First-principles data

HSE predicts that substitutional Cl on the O site (Cl(O)) in ordered Hf0.75Ti0.25O2 (P-1) (2i Wyckoff site with reduced coordinates (0.43, 0.66, 0.92)) (remark: further charges may be stable) has an emission linewidth at 300 K for hole capture by the 0 charge state of 0.68 eV. r2SCAN with HSE06 band edges gives Si on N's site in wurtzite AlN (P63mc) (remark: further charges may be stable) an emission linewidth at 300 K for hole capture by the -1 charge state of 0.56 eV. r2SCAN with HSE06 band edges gives substitutional S on the F site (S(F)) in Au2CsF7 (C2/c) (at (0, 0.68, 0.25) on a 4e lattice site) an emission linewidth at 300 K for hole capture by the -1 charge state of 0.41 eV. r2SCAN with HSE06 band edges predicts that a missing O atom (v(O)) in TaNdNaKO5 (P4/nmm) (Wyckoff 8j, x = 0.02, y = 0.02, z = 0.67) (remark: further charges may be stable) has an emission linewidth at 300 K for hole capture by the +1 charge state of 0.80 eV.